Computed values

## Sr2Ti2As2OF2 [I4/mmm]
r²SCAN results
α_V/3 at 100 K: 6.3 10⁻⁶/K
α_V/3 at 200 K: 9.7 10⁻⁶/K
α_V/3 at 300 K: 10.8 10⁻⁶/K
α_V/3 at 400 K: 11.3 10⁻⁶/K
α_V/3 at 500 K: 11.5 10⁻⁶/K
α_V/3 at 700 K: 11.7 10⁻⁶/K

## orthorhombic LaCoAl4 [Pmma]
r²SCAN results
α_V/3 at 1000 K: 11.7 10⁻⁶/K
α_V/3 at 1300 K: 11.9 10⁻⁶/K

## cubic Hf3N4 [I-43d]
r²SCAN results
α_V/3 at 1000 K: 11.5 10⁻⁶/K
α_V/3 at 1300 K: 11.6 10⁻⁶/K